DFT results

B24 K3 Lu1 [Amm2, no. 38] was studied in r2SCAN, where its average K Bader charge equals 0.79 e, its average Lu Bader charge equals 2.05 e and its average B Bader charge equals -0.18 e.

Within r2SCAN, Ag1 Hf1 Pt1 [P4/nmm, no. 129] is found to have an average Hf Bader charge of 1.85 e, an average Pt Bader charge of -1.29 e and an average Ag Bader charge of -0.55 e.

ThAs [Pm-3m] was studied in r2SCAN, where its average Th Bader charge equals 1.54 e and its average As Bader charge equals -1.54 e.

Cl1 Cs1 O2 [Cmcm, no. 63] was studied in r2SCAN, where its average Cs Bader charge equals 0.90 e, its average Cl Bader charge equals 0.92 e and its average O Bader charge equals -0.91 e.

Cu9 La1 Sr2 [R-3m, no. 166] was studied in r2SCAN, where its average Sr Bader charge equals 1.21 e, its average La Bader charge equals 1.47 e and its average Cu Bader charge equals -0.43 e.

Within r2SCAN, Al2 Ir3 Ti3 [R3m, no. 160] is found to have an average Ti Bader charge of 1.24 e, an average Ir Bader charge of -2.47 e and an average Al Bader charge of 1.84 e.

Ag3 Al2 Zr2 [Cmmm, no. 65] was studied in r2SCAN, where its average Zr Bader charge equals 1.10 e, its average Ag Bader charge equals -0.45 e and its average Al Bader charge equals -0.42 e.

Ba7SbSe5 [Cmcm] was studied in r2SCAN+rVV10, where its average Ba Bader charge equals 1.34 e, its average Sb Bader charge equals -1.91 e and its average Se Bader charge equals -1.46 e.

Bi2S3 [R-3c] was studied in r2SCAN+rVV10, where its average Bi Bader charge equals 1.42 e and its average S Bader charge equals -0.95 e.

Within r2SCAN+U, F1 O5 V3 [Amm2, no. 38] is found to have an average V Bader charge of 2.16 e, an average O Bader charge of -1.14 e and an average F Bader charge of -0.78 e.

Within r2SCAN, YSc4O [Cmcm] is found to have an average Y Bader charge of 0.12 e, an average Sc Bader charge of 0.37 e and an average O Bader charge of -1.59 e.

Bi2 In5 Mg4 [P-1, no. 2] was studied in r2SCAN, where its average Mg Bader charge equals 1.43 e, its average In Bader charge equals -0.70 e and its average Bi Bader charge equals -1.09 e.

Co1 Cs1 Sc1 Se3 [Cmcm, no. 63] was studied in r2SCAN+rVV10, where its average Cs Bader charge equals 0.80 e, its average Co Bader charge equals 0.69 e, its average Sc Bader charge equals 1.80 e and its average Se Bader charge equals -1.10 e.

In2 Pd8 S1 [P4/mmm, no. 123] was studied in r2SCAN, where its average Pd Bader charge equals -0.16 e, its average In Bader charge equals 0.86 e and its average S Bader charge equals -0.41 e.

B1 Co2 Ge1 Y1 [I4mm, no. 107] was studied in r2SCAN, where its average Y Bader charge equals 1.72 e, its average Co Bader charge equals -0.26 e, its average Ge Bader charge equals -0.59 e and its average B Bader charge equals -0.61 e.

Within r2SCAN, Al2 Sc1 Sn1 [I4/mmm, no. 139] is found to have an average Sc Bader charge of 1.33 e, an average Al Bader charge of -0.17 e and an average Sn Bader charge of -0.99 e.